{"formula": "Ag-Au-Ga compound AgAu₅Ga", "sg": "No. 123", "xc": "DFT-r2SCAN", "elastic tensor component C11 [GPa]": 146, "elastic tensor component C12 [GPa]": 119, "elastic tensor component C13 [GPa]": 119, "elastic tensor component C33 [GPa]": 143, "elastic tensor component C44 [GPa]": 31.9, "elastic tensor component C66 [GPa]": 13.6}
{"formula": "gold tin phosphide Au₃SnP₇", "sg": "No. 11", "case": "at 600 K", "xc": "DFT-r2SCAN", "wavenumber below which vibrational modes carry 50% of the heat current [cm^-1]": 31, "wavenumber below which vibrational modes carry 90% of the heat current [cm^-1]": 211}
{"formula": "strontium vanadium oxide Sr₅V₃O₁₃", "sg": "No. 176", "xc": "DFT-r2SCAN", "mean phonon frequency ⟨ω⟩ for Sr atoms [cm^-1]": 131, "mean phonon frequency ⟨ω⟩ for V atoms [cm^-1]": 427, "mean phonon frequency ⟨ω⟩ for O atoms [cm^-1]": 401}
{"formula": "strontium calcium magnesium hydride SrCaMgH₆", "sg": "No. 156", "xc": "LAK", "harmonic average of the effective mass of holes over crystal directions [mₑ]": 0.533}
{"formula": "Zn3GeTe2F6", "sg": "C2", "xc": "DFT-r2SCAN", "V/N [Å³ per atom]": 17.0}
{"formula": "ZrB₁₂(100) [Fm-3m] on Cu(100) [Fm-3m], coincidence cell 3", "xc": "r2SCAN+rVV10", "interfacial work of separation [J/m²]": 3.60, "shortest distance across the interface [angstrom]": 2.12, "Φ(film) − Φ(substrate) [eV]": 0.143}
{"formula": "HfZrCS", "sg": "No. 164", "xc": "rev-vdW-DF2", "density of states within about 0.4 eV of the Fermi energy [states/eV per atom]": 0.220}
{"formula": "CsHg(CO₃)₂", "sg": "No. 15", "xc": "DFT-r2SCAN", "atomisation energy per atom [eV atom⁻¹]": 4.58, "ρ_calc [g/cm^3]": 4.38, "energy of formation including the spin-orbit interaction [eV atom⁻¹]": -1.241}